Calculated properties

Formula  Space group  System  Theory  Remark  Result
Hg₅Te₄Se  #160  free carriers (electrons)  r2SCAN + spin-orbit coupling  The undoped crystal's own electrons and holes change the coefficient by 10 μV/K or more up to 10¹⁹ per cm³ at 300 K, up to 10¹⁹ at 600 K and up to 10²⁰ at 900 K, and the second set's often at heavier doping and lower temperature too. Those values hang on the overlap, and on giving electrons and holes the same relaxation time. r2SCAN can close a real gap. HSE06 gives these bands no gap  Seebeck coefficient at 900 K (doping 1e+18 per cm³) -22 μV/K; Seebeck coefficient at 900 K (doping 1e+19 per cm³) -39 μV/K; Seebeck coefficient at 900 K (doping 1e+20 per cm³) -90 μV/K
Ca4SbAsO  I4mm  electrons  HSE06 + spin-orbit coupling  -  Seebeck coefficient at 900 K (doping 1e+18 per cm³) -511 μV/K; Seebeck coefficient at 900 K (doping 1e+19 per cm³) -316 μV/K; Seebeck coefficient at 900 K (doping 1e+20 per cm³) -148 μV/K
AgCd2InS4  I-42m  holes  HSE06 + spin-orbit coupling  -  Seebeck coefficient at 900 K (doping 1e+18 per cm³) 740 μV/K; Seebeck coefficient at 900 K (doping 1e+19 per cm³) 542 μV/K; Seebeck coefficient at 900 K (doping 1e+20 per cm³) 346 μV/K; Seebeck coefficient at 900 K (doping 1e+21 per cm³) 167 μV/K
Ba3(BO3)2  R-3c  holes  HSE06 + spin-orbit coupling  The holes are so heavy that they may hop rather than move in bands, which the calculation assumes  Seebeck coefficient at 900 K (doping 1e+18 per cm³) 922 μV/K; Seebeck coefficient at 900 K (doping 1e+19 per cm³) 723 μV/K; Seebeck coefficient at 900 K (doping 1e+20 per cm³) 525 μV/K; Seebeck coefficient at 900 K (doping 1e+21 per cm³) 324 μV/K